{"compound": "ScNiCu", "space_group": "Cmcm, no. 63", "method": "r2SCAN meta-GGA", "colour parameter L*": 79, "color coordinate a*": 2, "colour coordinate b*": 0.00, "metric chroma C*_ab": 2}
{"compound": "LaAuAl3", "space_group": "I4mm", "system": "(101) surface, ending in La over Al and, on the other side, ending in Al over Al and Au", "method": "r2SCAN meta-GGA", "surface energy averaged over both terminations [J/m²]": 1.43, "average isotropic surface stress (positive = tensile) [N/m]": 1.3}
{"compound": "cinnabar (mercury(II) sulfide)", "system": "sulfur-on-mercury antisite, under the most favorable growth conditions for the defect", "method": "r2SCAN+rVV10 with HSE06 band edges", "remark": "further charges may be stable", "formation energy at the VBM for charge state +2 [eV]": 0.46, "formation energy at the VBM for charge state 0 [eV]": 1.29}
{"compound": "Bi6ZnO7(PO4)2", "space_group": "C2, no. 5", "system": "bismuth-on-zinc antisite", "method": "DD-RSH-CAM", "trap level E_t − E_v (+3/+1) [eV]": 1.64, "trap depth E_c − E_t (+3/+1) [eV]": 3.34}
{"compound": "Zn2Sn2AsP3", "space_group": "C2", "system": "As on P's site, site 4c at 0.25 0.26 0.77, in the growth that favours it most", "method": "r2SCAN with HSE06 band edges", "formation energy at the VBM for charge state 0 [eV]": 0.03}
{"compound": "Pb6S2SeTe3", "space_group": "C2/m, no. 12", "method": "LAK", "volume per atom [Å3/atom]": 33}
{"compound": "Hf4CN", "space_group": "Imma, no. 74", "method": "r2SCAN meta-GGA", "reflectivity (450 nm) [%]": 48, "reflectivity (550 nm) [%]": 48, "reflectivity (633 nm) [%]": 49, "reflectivity (650 nm) [%]": 49}
{"compound": "CuInTe2(110) on top of cubic CdSe(110)", "method": "r2SCAN+rVV10", "interface separation work (W_sep) [J/m²]": 0.92, "minimum distance across the interface [Å]": 2.39, "potential energy step across the interfacial dipole layer [eV]": -0.17}
{"compound": "La4RhPSe2", "space_group": "P2/m, no. 10", "method": "r2SCAN+rVV10", "imaginary dielectric function ε_2 (interband only) at 3 eV": 9.0, "imaginary dielectric function ε_2 (interband only) at 5 eV": 8.5}
{"compound": "In3Ga2P2Sb3", "space_group": "C2, no. 5", "system": "+1.6% isotropic strain within the (010) plane", "method": "HSE06 hybrid DFT", "calculated band gap [eV]": 0.7}
{"compound": "La2Ag3GaAl4", "space_group": "P-4m2, no. 115", "method": "r2SCAN meta-GGA", "free-carrier plasma energy without interband screening [eV]": 4.64, "smallest principal Drude plasma energy ħω_p [eV]": 3.65, "lowest plasmon energy [eV]": 12.49, "quasi-static Q_LSPR (−ε_1/ε_2) at 633 nm": 0.09, "solar absorptance α_s (opaque) [%]": 41, "VLT (10 nm film) [%]": 25}
{"compound": "Mg3Au4Ga4", "space_group": "Immm, no. 71", "method": "r2SCAN meta-GGA", "D(E_F) with spin-orbit interaction [per eV per atom]": 0.30}